With r2SCAN, we obtain for Zr4CuN2 [Cmcm] a unit-cell volume (28 atoms) of 428.4 Å³ and a volume per atom of 15.30 Å³.
Calculations on In1 N4 Sc3 [#215] with SCAN yield a conventional cell volume (8 atoms) of 117.6 Å³ and a volume per atom of 14.70 Å³.
With PET-OMAD-S (machine-learned potential), we obtain for Ge1 Ti1 [#216] a cell volume V of 191.8 Å³ and a number of atoms in the cell of 8.
Calculations on B2 Fe1 V1 [#38] with PBE yield a cell volume of 68.93 Å³, a number of formula units Z of 2 and a volume per atom of 8.616 Å³.
With r2SCAN+rVV10, we obtain for O3 P2 S2 [#37] a unit cell volume (Z = 4) of 558.6 Å³.
Calculations on Be3 Hg1 Te4 [#38] with CHGNet 0.3.0 (machine-learned potential) yield a conventional cell volume (Z = 2) of 408.5 Å³.
With EAM (force field), we obtain for CoCu5Al [R3m] a unit cell volume (hexagonal axes, Z = 3) of 260.1 Å³ and a volume per atom of 12.39 Å³.
With r2SCAN, we obtain for Cr14 Mo1 W1 [#123] a unit-cell volume (16 atoms) of 211.7 Å³.
With r2SCAN+rVV10, we obtain for Si1 Te4 Zn2 [#121] a volume of the conventional unit cell (14 atoms) of 416.9 Å³.
With r2SCAN+rVV10, we obtain for cubic K2PtBr6 [Fm-3m] a unit cell volume of 1070 Å³, a number of formula units Z of 4 and a volume per atom of 29.71 Å³.
Calculations on Zn2CoSe3·8H2O [#31] with r2SCAN+rVV10 yield a conventional cell volume (60 atoms) of 706.8 Å³.
With r2SCAN+rVV10, we obtain for Hf4 Ni3 Pd1 Ti4 [#6] a unit cell volume of 201.1 Å³ and a number of atoms in the cell of 12.